Calculated properties

Formula; Symmetry; System; Functional; Remark; Result
C13H16O; Cc, #9; -; r²SCAN+rVV10; -; E_form -0.12 eV atom⁻¹
ZrNbFe4; F-43m; -; DFT-r2SCAN; -; "CIELAB lightness L* 81; redness (a*) -1; b* (CIELAB color) 3; chroma C* 3"
AlBP2; P-4m2; -1.5% uniaxial strain along [110]; PET-MAD-S 1.6 (machine-learned potential); -; atomic volume 15.7 Å³/atom
Sr2CuInO3S; P4/nmm; (102) surface, ending in O over In, SrO and Cu, from the bulk band edges; DFT-r2SCAN; -; surface EA 2.17 eV
pyrite-type S2Zn; -; -; HSEsol; -; E_form -0.54 eV atom⁻¹
Ba9La2S12; C2/m; -; r²SCAN+rVV10; -; E_form -2.42 eV atom⁻¹
potassium lithium fluoride K2Li3F5; Amm2, #38; -; DFT-r2SCAN; -; "average Bader charge of K 0.87 e; average Bader charge of Li 0.91 e; average Bader charge of F -0.90 e"
C10H14O3; P2_1, #4; -; r²SCAN+rVV10; -; "C11 20.9 GPa; C12 9.5 GPa; C13 7.8 GPa; C22 18.2 GPa; C23 2.9 GPa; C33 30.8 GPa"
Sr6Tl2Ga9Al6Ge31; R32; -; DFT-r2SCAN; -; atomic volume 23.1 Å³/atom
PdSe2O5; C2/c; interstitial Li; DD-RSH-CAM; further charges may be stable; "(+1/0) donor level above the valence band 3.03 eV; (+1/0) donor level below the conduction band 1.75 eV"
GeSi7Sn2; Cm, #8; -; DFT-r2SCAN; -; E_form 0.09 eV atom⁻¹
cesium manganese sulfide Cs3MnS3; Cmce, #64; -; r²SCAN+rVV10; -; atomic volume 33.5 Å³/atom
AsSiZr4; P4/mcc, #124; -; DFT-r2SCAN; -; "unscreened free-electron (Drude) plasma energy 3.35 eV; smallest principal value of unscreened ħω_p 1.95 eV; energy of the lowest plasmon mode 17.80 eV; opaque-surface solar absorptance α_sol 44 %; luminous transmittance T_lum for a 10 nm thin film 24 %; energy width ΔE of the hyperbolic window 0.00 eV"
magnesium manganese antimonide Mg5MnSb4; P3m1, #156; absolute temperature 300 K; r²SCAN+rVV10; -; "median phonon mean free path for heat conduction 9.4 nm; median vg (heat carriers) 2.1 km s⁻¹; median relaxation time τ of the heat carriers 4.6 ps"
intermetallic Mn2CoGa; Imm2, #44; -; DFT-r2SCAN; -; "average Bader charge of Mn 0.34 e; average Bader charge of Co -0.39 e; average Bader charge of Ga -0.29 e"
zinc sulfide ZnS; P3m1, #156; zinc vacancy defect (VZn), Wyckoff position 1b at (1/3, 2/3, 0.13), growth conditions that minimize the defect formation energy; r²SCAN with HSE06 band edges; -; formation energy with the Fermi level at midgap 1.10 eV